We ran r2SCAN+rVV10 on a self-localized hole in Ge₄SeS₃ (P1̄, No. 2) (remark: no self-trapped carrier was found) and found that its polaron self-trapping energy is 0.00 eV.

When a self-trapped electron in delafossite AgAlO2 (R-3m) is calculated with r2SCAN meta-GGA (remark: no self-trapped carrier was found), the polaron self-trapping energy is 0.00 eV.

We ran r2SCAN meta-GGA on a self-localized hole in marcasite FeTe₂ (Pnnm, No. 58) (remark: no self-trapped carrier was found) and found that its polaron self-trapping energy is 0.00 eV.

When a self-localized hole in beta-CuSCN (P6₃mc, No. 186) is calculated with r2SCAN meta-GGA (remark: no self-trapped carrier was found), the polaron self-trapping energy is 0.00 eV.